First-principles data

1. triclinic C10H9N3OS (space group P-1, triclinic): r2SCAN+rVV10 EFG tensor eigenvalue V_zz for O -12.7 ×10²¹ V/m², electric field gradient asymmetry η at the oxygen nucleus 0.81, magnitude of C_Q(O) 7.87 MHz, maximum oxygen nuclear quadrupole resonance (NQR) frequency 2.15 MHz, EFG tensor eigenvalue V_zz for S 20.7 ×10²¹ V/m², electric field gradient asymmetry η at the sulfur nucleus 0.74
2. tetragonal NH4NO3 (space group P-42_1m, tetragonal): r2SCAN+rVV10 EFG tensor eigenvalue V_zz for H 2.92 ×10²¹ V/m², electric field gradient asymmetry η at the hydrogen nucleus 0.02, magnitude of C_Q(H) 0.202 MHz, maximum hydrogen nuclear quadrupole resonance (NQR) frequency 0.152 MHz
3. trigonal YScIrO6 (space group P-31c, trigonal): DFT-r2SCAN EFG tensor eigenvalue V_zz for Y -1.71 ×10²¹ V/m², electric field gradient asymmetry η at the yttrium nucleus 0.08, EFG tensor eigenvalue V_zz for Sc 1.84 ×10²¹ V/m², electric field gradient asymmetry η at the scandium nucleus 0.00, magnitude of C_Q(Sc) 9.80 MHz, maximum scandium nuclear quadrupole resonance (NQR) frequency 2.10 MHz
4. Y2Pd2Pt4Si (space group I4/mmm): DFT-r2SCAN EFG tensor eigenvalue V_zz for Si 1.83 ×10²¹ V/m², electric field gradient asymmetry η at the silicon nucleus 0.00
5. monoclinic K2UI2Br4 (space group C2/m, monoclinic): r2SCAN+U EFG tensor eigenvalue V_zz for K -0.32 ×10²¹ V/m², electric field gradient asymmetry η at the potassium nucleus 0.71, magnitude of C_Q(K) 0.473 MHz, maximum potassium nuclear quadrupole resonance (NQR) frequency 0.256 MHz, EFG tensor eigenvalue V_zz for I 11.7 ×10²¹ V/m², electric field gradient asymmetry η at the iodine nucleus 0.14
6. CaC2 (space group C2/m): DFT-r2SCAN EFG tensor eigenvalue V_zz for Ca -3.82 ×10²¹ V/m², electric field gradient asymmetry η at the calcium nucleus 0.01, magnitude of C_Q(Ca) 3.77 MHz, maximum calcium nuclear quadrupole resonance (NQR) frequency 0.808 MHz, EFG tensor eigenvalue V_zz for C -7.13 ×10²¹ V/m², electric field gradient asymmetry η at the carbon nucleus 0.00
7. Ra2GaHP4O14 (space group P-1): DFT-r2SCAN EFG tensor eigenvalue V_zz for Ra 11.2 ×10²¹ V/m², electric field gradient asymmetry η at the radium nucleus 0.50, EFG tensor eigenvalue V_zz for Ga 1.15 ×10²¹ V/m², electric field gradient asymmetry η at the gallium nucleus 0.56, magnitude of C_Q(Ga) 4.74 MHz, maximum gallium nuclear quadrupole resonance (NQR) frequency 2.49 MHz
8. cubic Pr4MgCo (space group F-43m, cubic): DFT-r2SCAN EFG tensor eigenvalue V_zz for Mg -0.10 ×10²¹ V/m², electric field gradient asymmetry η at the magnesium nucleus 0.16, magnitude of C_Q(Mg) 0.480 MHz, maximum magnesium nuclear quadrupole resonance (NQR) frequency 0.143 MHz, EFG tensor eigenvalue V_zz for Co 3.93 ×10²¹ V/m², electric field gradient asymmetry η at the cobalt nucleus 0.05
9. In4SeS3 (space group Pmn21): r2SCAN+rVV10 EFG tensor eigenvalue V_zz for Se -19.2 ×10²¹ V/m², electric field gradient asymmetry η at the selenium nucleus 0.57
10. monoclinic CuGaTeSe (space group Cc, monoclinic): r2SCAN+rVV10 EFG tensor eigenvalue V_zz for Cu 1.10 ×10²¹ V/m², electric field gradient asymmetry η at the copper nucleus 0.69, magnitude of C_Q(Cu) 5.83 MHz, maximum copper nuclear quadrupole resonance (NQR) frequency 3.14 MHz, EFG tensor eigenvalue V_zz for Ga -0.39 ×10²¹ V/m², electric field gradient asymmetry η at the gallium nucleus 0.57
11. K4MgCdSn2 (space group P-6m2): DFT-r2SCAN EFG tensor eigenvalue V_zz for Mg 2.70 ×10²¹ V/m², electric field gradient asymmetry η at the magnesium nucleus 0.00, magnitude of C_Q(Mg) 13.0 MHz, maximum magnesium nuclear quadrupole resonance (NQR) frequency 3.90 MHz, EFG tensor eigenvalue V_zz for Cd 16.5 ×10²¹ V/m², electric field gradient asymmetry η at the cadmium nucleus 0.00
12. trigonal HfP2O6F2 (space group P-3m1, trigonal): r2SCAN+rVV10 EFG tensor eigenvalue V_zz for Hf 8.22 ×10²¹ V/m², electric field gradient asymmetry η at the hafnium nucleus 0.00, magnitude of C_Q(Hf) 670 MHz, maximum hafnium nuclear quadrupole resonance (NQR) frequency 143 MHz, EFG tensor eigenvalue V_zz for P 5.35 ×10²¹ V/m², electric field gradient asymmetry η at the phosphorus nucleus 0.00
13. SrY2Ge2 (space group P4/mbm): DFT-r2SCAN EFG tensor eigenvalue V_zz for Y 2.92 ×10²¹ V/m², electric field gradient asymmetry η at the yttrium nucleus 0.41, EFG tensor eigenvalue V_zz for Sr 1.68 ×10²¹ V/m², electric field gradient asymmetry η at the strontium nucleus 0.00, magnitude of C_Q(Sr) 12.4 MHz, maximum strontium nuclear quadrupole resonance (NQR) frequency 2.07 MHz
14. orthorhombic Ba2MgGa (space group Cmcm, orthorhombic): DFT-r2SCAN EFG tensor eigenvalue V_zz for Ba 4.91 ×10²¹ V/m², magnitude of C_Q(Ba) 28.0 MHz, maximum barium nuclear quadrupole resonance (NQR) frequency 14.1 MHz
15. rhombohedral Sc8C3O4N (space group R-3m, rhombohedral): DFT-r2SCAN EFG tensor eigenvalue V_zz for C 0.24 ×10²¹ V/m², electric field gradient asymmetry η at the carbon nucleus 0.20, EFG tensor eigenvalue V_zz for N 0.76 ×10²¹ V/m², electric field gradient asymmetry η at the nitrogen nucleus 0.00, magnitude of C_Q(N) 0.376 MHz, maximum nitrogen nuclear quadrupole resonance (NQR) frequency 0.282 MHz
16. tetragonal TaIr4Al5 (space group P4/mmm, tetragonal): DFT-r2SCAN EFG tensor eigenvalue V_zz for Ta 20.0 ×10²¹ V/m², electric field gradient asymmetry η at the tantalum nucleus 0.00, magnitude of C_Q(Ta) 1536 MHz, maximum tantalum nuclear quadrupole resonance (NQR) frequency 329 MHz
17. orthorhombic YPt2Si (space group Pnma, orthorhombic): DFT-r2SCAN EFG tensor eigenvalue V_zz for Y -4.36 ×10²¹ V/m², electric field gradient asymmetry η at the yttrium nucleus 0.03, EFG tensor eigenvalue V_zz for Si 1.67 ×10²¹ V/m²
18. orthorhombic Sc3Ni4Zn4 (space group Immm, orthorhombic): DFT-r2SCAN EFG tensor eigenvalue V_zz for Zn -3.68 ×10²¹ V/m², electric field gradient asymmetry η at the zinc nucleus 0.17, magnitude of C_Q(Zn) 10.8 MHz, maximum zinc nuclear quadrupole resonance (NQR) frequency 3.24 MHz
19. Sr2Pd6BiSb (space group C2/m): DFT-r2SCAN EFG tensor eigenvalue V_zz for Sr 0.76 ×10²¹ V/m², electric field gradient asymmetry η at the strontium nucleus 0.04, magnitude of C_Q(Sr) 5.60 MHz, maximum strontium nuclear quadrupole resonance (NQR) frequency 0.933 MHz, EFG tensor eigenvalue V_zz for Bi 30.3 ×10²¹ V/m², electric field gradient asymmetry η at the bismuth nucleus 0.03
20. monoclinic RbThSe2F (space group P2_1/m, monoclinic): r2SCAN+rVV10 EFG tensor eigenvalue V_zz for Rb -1.71 ×10²¹ V/m², electric field gradient asymmetry η at the rubidium nucleus 0.97, magnitude of C_Q(Rb) 5.51 MHz, maximum rubidium nuclear quadrupole resonance (NQR) frequency 3.15 MHz, EFG tensor eigenvalue V_zz for Th -18.1 ×10²¹ V/m², electric field gradient asymmetry η at the thorium nucleus 0.99
21. monoclinic RbUO3Br (space group P2_1/m, monoclinic): DFT-r2SCAN EFG tensor eigenvalue V_zz for Br -12.1 ×10²¹ V/m², electric field gradient asymmetry η at the bromine nucleus 0.13, magnitude of C_Q(Br) 90.7 MHz, maximum bromine nuclear quadrupole resonance (NQR) frequency 45.5 MHz
22. Ti3Nb2Zn3 (space group Immm): DFT-r2SCAN EFG tensor eigenvalue V_zz for Nb -1.56 ×10²¹ V/m², electric field gradient asymmetry η at the niobium nucleus 0.03, magnitude of C_Q(Nb) 12.1 MHz, maximum niobium nuclear quadrupole resonance (NQR) frequency 2.02 MHz
23. Nb5GaGe2 (space group I4/mcm): DFT-r2SCAN EFG tensor eigenvalue V_zz for Ga 2.09 ×10²¹ V/m², electric field gradient asymmetry η at the gallium nucleus 0.00, magnitude of C_Q(Ga) 8.66 MHz, maximum gallium nuclear quadrupole resonance (NQR) frequency 4.33 MHz, EFG tensor eigenvalue V_zz for Ge 7.91 ×10²¹ V/m², electric field gradient asymmetry η at the germanium nucleus 0.47
24. orthorhombic BaSr2Ni (space group Cmcm, orthorhombic): r2SCAN+rVV10 EFG tensor eigenvalue V_zz for Ba -3.37 ×10²¹ V/m², electric field gradient asymmetry η at the barium nucleus 0.19, magnitude of C_Q(Ba) 19.2 MHz, maximum barium nuclear quadrupole resonance (NQR) frequency 9.67 MHz, EFG tensor eigenvalue V_zz for Sr 1.94 ×10²¹ V/m², electric field gradient asymmetry η at the strontium nucleus 0.00
25. Zr2Nb4Au3C3 (space group C2/c): DFT-r2SCAN EFG tensor eigenvalue V_zz for Zr 4.71 ×10²¹ V/m², electric field gradient asymmetry η at the zirconium nucleus 0.31, magnitude of C_Q(Zr) 20.0 MHz, maximum zirconium nuclear quadrupole resonance (NQR) frequency 5.91 MHz
26. Ta6CoAl2 (space group P-62m): DFT-r2SCAN EFG tensor eigenvalue V_zz for Co 4.08 ×10²¹ V/m², electric field gradient asymmetry η at the cobalt nucleus 0.00, magnitude of C_Q(Co) 41.5 MHz, maximum cobalt nuclear quadrupole resonance (NQR) frequency 8.89 MHz, EFG tensor eigenvalue V_zz for Al 2.15 ×10²¹ V/m², electric field gradient asymmetry η at the aluminum nucleus 0.00
27. monoclinic TeO2 (space group C2, monoclinic): DFT-r2SCAN EFG tensor eigenvalue V_zz for Te -50.4 ×10²¹ V/m², electric field gradient asymmetry η at the tellurium nucleus 0.26
28. tetragonal CrAl3 (space group I4/mmm, tetragonal): DFT-r2SCAN EFG tensor eigenvalue V_zz for Cr -1.98 ×10²¹ V/m², electric field gradient asymmetry η at the chromium nucleus 0.00, magnitude of C_Q(Cr) 7.17 MHz, maximum chromium nuclear quadrupole resonance (NQR) frequency 3.59 MHz
29. tetragonal Y2Ni2Sn (space group P4/mbm, tetragonal): DFT-r2SCAN EFG tensor eigenvalue V_zz for Sn 9.66 ×10²¹ V/m², electric field gradient asymmetry η at the tin nucleus 0.00
30. orthorhombic Ba2La2O5 (space group Pnma, orthorhombic): DFT-r2SCAN EFG tensor eigenvalue V_zz for Ba 11.0 ×10²¹ V/m², electric field gradient asymmetry η at the barium nucleus 0.90, magnitude of C_Q(Ba) 62.6 MHz, maximum barium nuclear quadrupole resonance (NQR) frequency 35.3 MHz
31. triclinic Fe3SnV2(PO4)6 (space group P1, triclinic): r2SCAN+U EFG tensor eigenvalue V_zz for Sn 2.09 ×10²¹ V/m², electric field gradient asymmetry η at the tin nucleus 0.62
32. rhombohedral Rb3Tl3CaBr8 (space group R-3m, rhombohedral): r2SCAN+rVV10 EFG tensor eigenvalue V_zz for Rb 2.22 ×10²¹ V/m², electric field gradient asymmetry η at the rubidium nucleus 0.98, magnitude of C_Q(Rb) 7.16 MHz, maximum rubidium nuclear quadrupole resonance (NQR) frequency 4.12 MHz, EFG tensor eigenvalue V_zz for Tl 4.76 ×10²¹ V/m², electric field gradient asymmetry η at the thallium nucleus 0.55